According to PET-OMat-S (machine-learned potential), L10 PtZn has a unit-cell volume (2 atoms) of 29.24 Å³.
According to PET-OMAD-S (machine-learned potential), GeSeSn₃Te₃ in Amm2, #38 has a unit-cell volume (16 atoms) of 463.0 Å³.
According to PET-OMat-S (machine-learned potential), AuGeLu in P6₃mc, #186 has a unit-cell volume of 121.6 Å³ and a number of formula units Z of 2.
At the r2SCAN level, Ca₃CsO in P4mm, #99 shows a unit-cell volume (Z = 14) of 3131 Å³ and a volume per atom of 44.73 Å³.